Within r2SCAN, a neutral Ga vacancy in spinel cadmium gallium oxide (under gallium-rich conditions) is found to have a formation energy of 9.26 eV.

ZnPtFeTi (F-43m, No. 216) was studied in r2SCAN, where its energy above hull equals 101 meV/atom, its cohesive energy equals 4.61 eV/atom, its density equals 10.81 g/cm³ and its formation energy with spin-orbit coupling equals -0.484 eV/atom.

Within r2SCAN+rVV10 shifted to the HSE06 gap, Ag2SnGeBr6 (R3) is found to have an onset of direct absorption at 1 per μm of 3.08 eV, a computed onset above band gap of 0.13 eV, an onset of direct absorption at 10 per μm of 3.33 eV, a direct absorption at 589 nm of 0.00 per μm and an efficiency of an ideal solar cell 0.5 μm thick by direct absorption of 3.5 %.

Cs2NaCrCl6 (Fm-3m) was studied in r2SCAN+U+rVV10, where its energy above hull equals 0.0 meV/atom and its density equals 3.45 g/cm³.

Within r2SCAN, SrCa2Rh6P6 (Immm) is found to have a plasma frequency of 2.53 eV, a rms Fermi velocity of 2.71 ×10⁵ m/s, a resistivity times mean free path of 23.9 ×10⁻¹⁶ Ω m², a lowest plasma frequency of 2.24 eV, a highest plasma frequency of 2.82 eV and a resistivity times mean free path along best axis of 20.1 ×10⁻¹⁶ Ω m².

Ce(H₂PO₂)₃·H₂O (P-1, No. 2) was studied in r2SCAN+rVV10, where its formation energy equals -1.51 eV per atom.

Within r2SCAN, Pa₂Pb₂O₇ (Cmmm, No. 65) is found to have a bulk modulus of 127 GPa.

Ni2(SeO3)(SeO4) (Cm) was studied in r2SCAN+U+rVV10, where its exfoliation energy equals 18.6 meV/Å², its exfoliation energy equals 42 meV/atom, its exfoliation energy without relaxing the layer equals 25.1 meV/Å² and its exfoliation energy from a better stacking equals 21.4 meV/Å².

Within PBEsol, Zr6PtIn (Pm-3) is found to have a volume of 20.5 Å³ per atom.

PdRh₄Ti₅ (P4/mmm, No. 123) was studied in PET-MAD-S 1.6 (machine-learned potential), where its volume equals 15.0 Å³ per atom.

Within r2SCAN, Lu2Si2O7 (C2/m) is found to have a band gap's slope at 300 K (by vibrations at a fixed lattice) of -1.00 meV/K, a band gap's zero point shift (by vibrations at a fixed lattice) of -623 meV and a band gap's shift at 300 K (by vibrations at a fixed lattice) of -788 meV.

Within r2SCAN + spin-orbit coupling, CdLiRbS₂ (C2/m, No. 12) is found to have a valence spin splitting of 0.00 meV, a valence spin splitting coefficient α of 0.00 eV Å, a conduction spin splitting of 0.00 meV and a conduction spin splitting coefficient α of 0.00 eV Å.

Within r2SCAN, Cu₂BiS₃ (Fdd2, No. 43) is found to have a states at Fermi level with spin-orbit coupling of 0.67 per eV per atom.

C₅H₅ON₃ (P-1, No. 2) was studied in r2SCAN + spin-orbit coupling, where its valence spin splitting equals 0.00 meV, its valence spin splitting coefficient α equals 0.00 eV Å, its conduction spin splitting equals 0.00 meV and its conduction spin splitting coefficient α equals 0.00 eV Å.

AgBa₂ (Pnma, No. 62) was studied in r2SCAN, where its cohesive energy equals 2.47 eV/atom and its density equals 4.66 g/cm³.

Within r2SCAN with HSE06 band edges, the 4H-SiC(0001)/ErPt₃ interface (remark: this method failed its lab check; 4f levels left out) is found to have an electron barrier of 1.50 eV and a hole barrier of 1.63 eV.